| formula | space group | method | volume of the unit cell (hexagonal axes) [Å³] | number of atoms in the cell |
|---|---|---|---|---|
| Cu2GaBiO6 | R3 | HSE06 | 322.7 | 30 |